Task: estimate the r2SCAN meta-GGA result for Ru interstitial migration in monoclinic HfO2 (+1 charge state, unpaired electrons: 1) (remark: this method missed its lab check).
Answer: activation energy for migration in the (1 0 0) plane 3.21 eV

Q: What does r2SCAN with spin–orbit coupling give for p-type conduction in Pd2GeO6 (C2/m)?
A: The S (600 K, doping 1e+18 cm⁻³) is 781 μV/K, the S (600 K, doping 1e+19 cm⁻³) is 582 μV/K, the S (600 K, doping 1e+20 cm⁻³) is 385 μV/K and the S (600 K, doping 1e+21 cm⁻³) is 195 μV/K.

Q: What does HSE06 hybrid DFT give for strontium magnesium titanium oxide (SrMg2Ti2O7) (Imm2)?
A: The electronic dielectric constant is 4.24, the refractive index is 2.06, the birefringence is 0.104, the below-gap reflectance is 0.120 and the α_e is 16.5 Å³ per formula unit.

Q: What does r2SCAN+rVV10 give for AsSe5 (Cm)?
A: The V/N is 24.5 Å³/atom.

Q: What does r2SCAN+rVV10 shifted to the HSE06 gap give for C2H12ClNNa2O8P2 (P21/m)?
A: The long-wavelength limit of the optical refractive index n_∞ is 1.56, the electronic dielectric constant is 2.43, the index of refraction n for 589 nm light is 1.57, the birefringence in the long-wavelength limit is 0.046, the birefringence (λ = 589 nm) is 0.047 and the V-number is 68.

Q: What does r2SCAN+rVV10 give for US2I2 (C2/m)?
A: The average electron effective mass is 21.00 m_0.

Q: What does r2SCAN+rVV10 give for barium titanium antimonide (Ba3TiSb3) (Cmce)?
A: The largest magnetic moment from the spin density integrated over an atomic sphere is 0.34 Bohr magnetons and the stabilization energy of the best altermagnetic state over the best competing magnetic state is -9.7 meV per magnetic atom.

Task: estimate the r2SCAN+rVV10 result for BiTeSe3 (P2_1/m).
Answer: V/N 31.1 Å³/atom

Q: What does r2SCAN meta-GGA give for Sc4Ta3NbO16 (C2)?
A: The E_form is -3.47 eV atom⁻¹.

Q: What does r2SCAN+rVV10 give for loellingite FeAs2(001) grown on cubic HfO2(111)?
A: The work of separation is 1.03 J/m2, the shortest nearest-neighbour distance across the interface is 1.85 Å and the interface dipole barrier is 0.0917 eV.

Q: What does r2SCAN+rVV10 give for the (01-12) surface of As3Se2 (R-3m)?
A: The E_surf is 0.09 J/m2.

Q: What does r2SCAN meta-GGA give for Ti4GeN3 (P63/mmc)?
A: The spectral width of the hyperbolic regime is 0.00 eV and the average interband ε₂ between 800 and 2500 nm is 44.

Q: What does r2SCAN+rVV10 give for rubidium thallium chloride (Rb4TlCl5) (I4/m)?
A: The single-crystal elastic constant C16 is 8.5 GPa.

Q: What does HSE06 with spin–orbit coupling give for p-type conduction in SrAg2GeS4 (I222)?
A: The S (900 K, doping 1e+18 cm⁻³) is 538 μV/K, the S (900 K, doping 1e+19 cm⁻³) is 342 μV/K and the S (900 K, doping 1e+20 cm⁻³) is 160 μV/K.

Task: estimate the DFT-LDA result for the Mg_Cl^{0} defect (next to 2 Mg and 1 Mn) in a sheet of magnesium manganese chloride (Mg2MnCl6) (periodic cell with 27 atoms).
Answer: calculated largest energy gap near the Fermi level 1.303 eV and calculated E_LUMO − E_HOMO 0.051 eV

Q: What does optB88-vdW give for PdS2Br6 (P-1) (at 8 GPa)?
A: The V/N is 22.4 Å³/atom.